DFT results

compound  symmetry  functional  result
Sr5Bi3F  I4/mcm  r2SCAN+rVV10  ab-plane effective electron mass 0.14 m_0; electron mass parallel to the c-axis 0.13 m_0
MgMo2O5  No. 63  r2SCAN+U  electron effective mass m_e* along the a direction 1.4 m_0; electron mass parallel to the c-axis 10 m_0; electron m* (∥ b) 35 m_0
Ba2Fe2O5  C2/c  r2SCAN+U  electron m* (∥ b) 26 m_0; electron effective mass at 12° from the normal to the bc plane 28 m_0; electron effective mass m_e* at 12° from c 34 m_0
CrCmPoO6  No. 163  r2SCAN meta-GGA  ab-plane effective electron mass 2.1 m_0; electron mass parallel to the c-axis 1.5 m_0
CaCuHg2F8  No. 2  r2SCAN meta-GGA  electron effective mass at 15° from [1−10] 0.60 m_0; electron effective mass at 15° from [111] 1.1 m_0; electron effective mass at 7° from [11−1] 1.6 m_0
Cs3KCo2Br8  No. 164  r2SCAN+U+rVV10  ab-plane effective electron mass 23 m_0; electron mass parallel to the c-axis 27 m_0
LiGaSnSe4  I-4  r2SCAN+rVV10  ab-plane effective electron mass 0.29 m_0; electron mass parallel to the c-axis 0.40 m_0
NaSr4Sb3O12  No. 14  r2SCAN meta-GGA  electron effective mass at 7° from the normal to the bc plane 0.46 m_0; electron m* (∥ b) 0.51 m_0; electron effective mass m_e* at 7° from c 0.54 m_0